lanthanum gold silicide LaAu2Si2 (I4/mmm) by PBEsol → volume of the unit cell 190.4 Å³, number of formula units Z 2
barium rhodium chromium oxide Ba3Rh2CrO9 (P6_3/mmc) by PBE+U → volume of the unit cell (Z = 2) 408.6 Å³
scandium indium aluminum nitride Sc3InAlN5 (Imm2) by PET-OMat-S (machine-learned potential) → volume of the unit cell 225.3 Å³, number of formula units Z 2
cadmium tin selenide CdSn4Se5 (R-3m) by PET-OMat-S (machine-learned potential) → volume of the unit cell (hexagonal axes) 809.7 Å³, number of formula units Z 3, volume per atom 26.99 Å³
ordered Ga0.75Al0.25N (R3m) by GFN1-xTB (tight binding) → volume of the unit cell (hexagonal axes) 306.7 Å³, number of atoms in the cell 24
Zr2TiAg3Zn3In3 (Cmm2) by MACE-MPA-0 (machine-learned potential) → volume of the unit cell 449.9 Å³, number of atoms in the cell 24
MgTi3N (Pm-3m) by PET-OMat-S (machine-learned potential) → volume of the unit cell 73.83 Å³, number of formula units Z 1
AuAsO4 (C2/c) by SevenNet-0 (machine-learned potential) → volume of the unit cell 396.1 Å³, number of formula units Z 4
niobium rhodium boride Nb2RhB2 (P4/mnc) by r2SCAN → volume of the unit cell 238.0 Å³, number of formula units Z 4
sodium zinc arsenide Na13Zn4As3 (P3m1) by PBE → volume of the unit cell 500.2 Å³, number of formula units Z 1
CoPd2Pt8 (C2/m) by r2SCAN → volume of the unit cell 328.5 Å³, number of formula units Z 2
intermetallic YIn2 (Cmmm) by r2SCAN → volume of the unit cell (Z = 4) 304.3 Å³
magnesium copper phosphide MgCuP (P-62m) by PET-OMat-S (machine-learned potential) → volume of the unit cell 133.7 Å³, number of atoms in the cell 9
CoSnCl5F (P1) by HSE06 → volume of the unit cell 176.6 Å³, number of formula units Z 1
SrSe (P63/mmc) by r2SCAN+rVV10 → volume of the unit cell 123.7 Å³, number of formula units Z 2, volume per atom 30.92 Å³
thallium indium gallium chloride TlIn2GaCl4 (P2/m) by r2SCAN+rVV10 → volume of the unit cell (Z = 1) 244.3 Å³
rock-salt TaC (Fm-3m) by PBEsol → volume of the unit cell (8 atoms) 87.49 Å³
Ga3Al2BN6 (Cm) by PBEsol → volume of the unit cell (Z = 2) 242.3 Å³
cesium lithium scandium iodide Cs2LiScI6 (P-3m1) by r2SCAN+rVV10 → volume of the unit cell (10 atoms) 396.9 Å³
intermetallic Au5Cu (P-3m1) by optPBE-vdW → volume of the unit cell 104.3 Å³, number of formula units Z 1, volume per atom 17.39 Å³
Ga4Al4As6BiSb (Pm) by PET-MAD-S 1.6 (machine-learned potential) → volume of the unit cell 395.8 Å³, number of atoms in the cell 16
Tl2VF6 (Fm-3m) by r2SCAN → volume of the unit cell (36 atoms) 616.9 Å³
intermetallic HfRu5 (F-43m) by PBE → volume of the unit cell (24 atoms) 371.9 Å³
ordered MgZr0.5Ti0.5 (P4mm) by OFR2 → volume of the unit cell 83.22 Å³, number of atoms in the cell 4